Calculations on PbSr₄Te₅ (I4/m) with DFT (PBEsol) yield a cell volume V (Z = 2) of 712.3 Å³. With DFT (r2SCAN), we obtain for Fe₃Mn₃O₈ (R3̄m) a cell volume V (hexagonal axes) of 449.8 Å³, a number of formula units Z of 3 and a volume per atom of 10.71 Å³. With hybrid DFT (HSE06), we obtain for GaAlIn₂NSb₃ (Pmm2) a cell volume V (8 atoms) of 210.2 Å³ and a volume per atom of 26.27 Å³. Calculations on Cd₃MgSe₄ (P4̄3m) with DFT (PBEsol) yield a cell volume V (8 atoms) of 221.9 Å³. With MACE-MPA-0 (machine-learned potential), we obtain for Sr2InSn (P21/m) a cell volume V of 286.6 Å³ and a number of atoms in the cell of 8. With PET-OMAD-S (machine-learned potential), we obtain for Pb₂W (P6₂22) a cell volume V (9 atoms) of 195.6 Å³. Calculations on anglesite (lead sulphate) with B3LYP yield a cell volume V (24 atoms) of 345.8 Å³ and a volume per atom of 14.41 Å³. Calculations on Heusler SnNi₂Li with DFT (PBE) yield a cell volume V of 217.0 Å³ and a number of atoms in the cell of 16. With DFT (r2SCAN), we obtain for Zr2NbSi2 (P4/mbm) a cell volume V of 177.4 Å³ and a number of formula units Z of 2. With DFT (PBEsol), we obtain for Ta₁₅C₁₃ (Immm) a cell volume V (Z = 2) of 647.4 Å³. Calculations on NaRh2H7 (Cmmm) with DFT (r2SCAN) yield a cell volume V (Z = 2) of 162.8 Å³. With DFT (r2SCAN), we obtain for A15 IrTi₃ a cell volume V (8 atoms) of 125.3 Å³. With MACE-MPA-0 (machine-learned potential), we obtain for Cu5Ag (P2/m) a cell volume V of 78.43 Å³, a number of formula units Z of 1 and a volume per atom of 13.07 Å³. With PET-OMAD-S (machine-learned potential), we obtain for AlGaAs2 (P-4m2) a cell volume V of 182.5 Å³ and a number of formula units Z of 2. With PET-OMat-S (machine-learned potential), we obtain for Al₄AsSb₃ (R3m) a cell volume V (hexagonal axes) of 1368 Å³ and a number of formula units Z of 6. Calculations on MgSrBaH₆ (P3m1) with DFT (PBEsol) yield a cell volume V (Z = 1) of 114.4 Å³ and a volume per atom of 12.72 Å³. Calculations on KCs₃H₄ (Cmmm) with r2SCAN+D3(BJ) yield a cell volume V of 469.1 Å³, a number of formula units Z of 2 and a volume per atom of 29.32 Å³. Calculations on Cd₂KRbF₆ (Fm3̄m) with SevenNet-l3i5 (machine-learned potential) yield a cell volume V of 722.0 Å³ and a number of formula units Z of 4. Calculations on BiYMg₂O₆ (R3) with DFT (r2SCAN) yield a cell volume V (hexagonal axes) of 365.7 Å³ and a number of atoms in the cell of 30. Calculations on SnPtRh₂ (P4/mmm) with DFT (r2SCAN) yield a cell volume V (Z = 1) of 61.84 Å³. With hybrid DFT (HSE06), we obtain for In₂Rh (P4/mmm) a cell volume V of 63.05 Å³ and a number of atoms in the cell of 3. Calculations on FeCr₅Se₃Te₃ (P3m1) with DFT (PBEsol) yield a cell volume V of 221.1 Å³ and a number of formula units Z of 1. Calculations on TiY₂SrO₆ (P2₁) with DFT (r2SCAN) yield a cell volume V (Z = 2) of 260.2 Å³. Calculations on Cu₅LiBr₆ (P3m1) with optB86b-vdW yield a cell volume V (Z = 1) of 267.6 Å³. Calculations on PbZnAg₂S₂Te₂ (Fmm2) with DFT (LDA) yield a cell volume V of 839.1 Å³ and a number of atoms in the cell of 32. Calculations on InCu₃S₄ (I4̄2m) with r2SCAN+rVV10 yield a cell volume V of 302.4 Å³ and a number of formula units Z of 2. With DFT (r2SCAN), we obtain for GaAlS₂Te (Imm2) a cell volume V (Z = 4) of 516.5 Å³. Calculations on Ni₂RuPtSi₄ (Pm) with DFT (PBE) yield a cell volume V (Z = 1) of 107.5 Å³. With DFT (r2SCAN), we obtain for Sn₂Ru (I4/mcm) a cell volume V (Z = 4) of 234.8 Å³. Calculations on Ca₃GeO₅ (P4̄3m) with hybrid DFT (HSE06) yield a cell volume V (9 atoms) of 130.0 Å³ and a volume per atom of 14.44 Å³. Calculations on zirconium titanate (I4̄m2) with MACE-MPA-0 (machine-learned potential) yield a cell volume V of 161.0 Å³, a number of atoms in the cell of 12 and a volume per atom of 13.41 Å³. Calculations on Nb₂CaO₅ (Pmmn) with DFT (PBEsol) yield a cell volume V of 215.7 Å³ and a number of atoms in the cell of 16.